First-principles data

[GGA-PBEsol] Ti5Te4 [I4/m]: cell volume V = 371.5 Å³, number of formula units Z = 2
[GGA-PBEsol] Hf4Ti3N7 [C2/m]: volume of the conventional unit cell (Z = 2) = 296.1 Å³